{"compound": "rock-salt HfN", "space_group": "Fm-3m", "system": "+3% biaxial strain in the (001) plane", "method": "DFT-PBEsol", "lowest optical phonon at the zone centre (negative if imaginary) [cm⁻¹]": 417.6, "resistivity from phonons at 300 K (in the basal plane) [μΩ cm]": 17.26, "resistivity from phonons at 300 K (along c) [μΩ cm]": 11.56, "electron-phonon coupling constant λ": 0.882, "electrons' mean free path at 300 K [nm]": 4.717, "observed": "unstrained HfN (cubic, Fm-3m): resistivity = 33 μΩ cm (298 K)"}
{"compound": "B1 hafnium monocarbide", "system": "sheared by +3% between the [001] and [110] axes", "method": "PET-MAD-S 1.6 (machine-learned potential)", "lowest optical phonon at the zone centre (negative if imaginary) [cm⁻¹]": 406.6}
{"compound": "omega-titanium", "method": "MEAM (force field)", "lowest optical phonon at the zone centre (negative if imaginary) [cm⁻¹]": 75.30}
{"compound": "full-Heusler LiPd2Ge", "system": "-3% strain applied along the [001] axis", "method": "PET-MAD-S 1.6 (machine-learned potential)", "lowest optical phonon at the zone centre (negative if imaginary) [cm⁻¹]": 108.9}
{"compound": "caesium hexachloroplumbate(IV)", "space_group": "Fm-3m, no. 225", "system": "biaxial ε∥ = -2.4%, (001) plane", "method": "DFT-PBEsol", "lowest optical phonon at the zone centre (negative if imaginary) [cm⁻¹]": 38.85}
{"compound": "ordered Nb0.5Ta0.5Mo", "space_group": "Fm-3m, no. 225", "method": "DFT-PBEsol", "lowest optical phonon at the zone centre (negative if imaginary) [cm⁻¹]": 188.5, "electron-phonon coupling constant λ": 0.264, "electrons' mean free path at 300 K [nm]": 16.40}
{"compound": "ordered Cd0.5Hg0.5S", "space_group": "P-4m2, no. 115", "method": "DFT-PBEsol", "lowest optical phonon at the zone centre (negative if imaginary) [cm⁻¹]": 34.00}
{"compound": "purple plague (AuAl2)", "space_group": "Fm-3m, no. 225", "system": "biaxial ε∥ = +1.6%, (110) plane", "method": "EAM (force field)", "lowest optical phonon at the zone centre (negative if imaginary) [cm⁻¹]": 174.6}
{"compound": "Al3PAs2", "space_group": "I-4m2", "method": "DFT-PBEsol", "lowest optical phonon at the zone centre (negative if imaginary) [cm⁻¹]": 88.47, "mean lattice thermal conductivity at 300 K [W/(m K)]": 44.14, "lattice thermal conductivity across the c axis at 300 K [W/(m K)]": 48.64, "mean lattice thermal conductivity at 300 K with a single isotope of each element [W/(m K)]": 44.14}
{"compound": "half-Heusler HfNiSi", "system": "at 2 GPa", "method": "DFT-PBEsol", "lowest optical phonon at the zone centre (negative if imaginary) [cm⁻¹]": 250.3, "mean lattice thermal conductivity at 300 K [W/(m K)]": 34.63, "mean lattice thermal conductivity at 300 K with a single isotope of each element [W/(m K)]": 35.20}
{"compound": "TlAlPAs", "space_group": "Cc, no. 9", "method": "PET-OMat-S (machine-learned potential)", "lowest optical phonon at the zone centre (negative if imaginary) [cm⁻¹]": 45.43}
{"compound": "cubic Laves phase TaBe2", "method": "PET-MAD-S 1.6 (machine-learned potential)", "lowest optical phonon at the zone centre (negative if imaginary) [cm⁻¹]": 151.8}